Calculated properties

Within r²SCAN, La2Rh3PdSi4 in P-4m2 is found to have a colour CIELAB (L*) of 73, a colour CIELAB (a*) of 6, a colour CIELAB (b*) of 6 and a colour CIELAB (C*) of 9.